Simulation summary

| Compound | Symmetry | Method | Conventional cell volume [Å³] | Number of atoms in the cell |
|---|---|---|---|---|
| SnO2 | P6222 | DFT (PBEsol) | 204.1 | 9 |